Simulation summary

Ca₄(CN₂)N₂ (space group Pnma), silicon on the nitrogen site, site 4c at 0.45 0.25 0.13; HSE06 (remark: further charges may be stable); acceptor ionization energy (0/-) 0.55 eV; acceptor level (0/-) below E_c 2.24 eV
KBa₂AlO₄ (space group Pnma); HSE06; computed lowest direct bandgap 5.26 eV
Y₂Ag₂TeSe₃ (space group Cm); HSE06 with spin–orbit coupling; σ/τ (undoped, 900 K) 0.00040 ×10¹⁸ per Ω m s
CsZn₄P₃ (space group P4/mmm), at 300 K; r2SCAN; 50% quantile of the κ_L-weighted phonon frequency distribution for a 100 nm grain size 56 1/cm; 90% quantile of the κ_L-weighted phonon frequency distribution for a 100 nm grain size 151 1/cm
YCu2As2O4Te2 (space group C2/m); r2SCAN; net magnetic moment μ 0.0 μ_B/atom
La₅Ir₂Cu (space group I4/mcm); r2SCAN; total spin moment (SOC included) 0.93 μB per formula unit
YRh₂Pt₃ (space group Cmmm); r2SCAN; DOS at E_F 0.67 per eV per atom
FrSc(SeO₄)₂ (space group P-3), fluorine on the oxygen site, site 2d at 1/3 2/3 0.13, in equilibrium with the phases into which the crystal would decompose; r2SCAN with HSE06 band edges; formation energy in the +1 charge state with the Fermi level at the valence band maximum -1.49 eV; formation energy in the 0 charge state with the Fermi level at the valence band maximum 1.25 eV; formation energy in the -1 charge state with the Fermi level at the valence band maximum 4.37 eV
Ga₃BP₄ (space group P-4m2); TM; volume per atom 18 Å³/atom
Mg₂Cd₃Se₅ (space group Cmc2₁); HSE06; computed lowest direct bandgap 2.32 eV
Li₂C₆H₄O₈S₂·2H₂O (space group P-1), nitrogen on the oxygen site, site 2i at 0.11 0.86 0.65; HSE06 (remark: further charges may be stable); acceptor ionization energy (0/-) 1.54 eV; acceptor level (0/-) below E_c 2.64 eV
IF₇ (iodine(VII) fluoride) (space group Aea2); r2SCAN+rVV10 shifted to the HSE06 gap; refractive index extrapolated to infinite wavelength 1.49; electronic dielectric constant 2.23; n(589 nm) 1.51; static electronic birefringence 0.009; birefringence value (Δn) at λ = 589 nm 0.010; Abbe's number 53
IrRhCdGa (space group F-43m); PBEsol; electronic density of states near the Fermi level (within about 0.2 eV) 0.301 states/eV per atom; average electron speed at the Fermi level 7.560 10⁵ m/s; polycrystalline shear modulus in the Voigt-Reuss-Hill approximation 63.14 GPa; isotropic Young's modulus in the Voigt–Reuss–Hill (VRH) scheme 171.7 GPa; second-order elastic constant C11 273.6 GPa; second-order elastic constant C12 169.7 GPa
ScCu3Zn9 (space group C2/m); r2SCAN; DOS at E_F 0.39 per eV per atom
SrPd₄Pt (space group Cmmm); r2SCAN; enthalpy of formation -0.4 eV per atom
BS2 (space group P21/c), P on S's site, site 4e at 0.39 0.74 0.78; r2SCAN+rVV10 with HSE06 band edges; emission FWHM at 300 K for hole capture in charge state -1 0.28 eV
KNa₂NpO₄ (space group Fmmm); r2SCAN+U; volume per atom 14 Å³/atom
Ba₂V₂OSe₂F₂ (space group I4/mmm); r2SCAN; T_N 333 K; mean-field transition temperature T_MF 1010 K; θ_CW -1470 K; width of the magnon spectrum 202 meV; maximum spin-wave velocity 50 km s⁻¹
zinc-blende AlP (space group F-43m), O on P's site; HSE06; acceptor ionization energy (0/-) 2.07 eV; acceptor level (0/-) below E_c 0.22 eV
Sr₂FeNbO₆ (strontium iron niobate) (space group Fm-3m); HSE06 (remark: doubtful: it includes the strain energy of another functional's geometry); enthalpy of formation -2.8 eV per atom
YbCuSi (space group P63/mmc); r2SCAN; largest spin magnetic moment in an atom-centered sphere 0.40 μ_B; relative energy of the lowest-lying non-altermagnetic spin structure (lowest altermagnet taken as zero) -3.9 meV per magnetic atom
MgCu₂Sn (space group P4/mmm); MS1; electronic density of states near the Fermi level (within about 0.2 eV) 0.288 states/eV per atom
CuAl2Cr3Se8 (space group R3m); r2SCAN and PBEsol+U; maximum thickness-shear electromechanical coupling coefficient k² 0.1 %; maximum effective transverse piezoelectric stress constant of a clamped thin film 0.11 C/m2; (e_31,f²/ε)_max 0.09 GPa
C₁₈H₁₆N₂S₄ (space group P2₁/c); r2SCAN+rVV10; energy separation ΔE to the next valence band 0.00 eV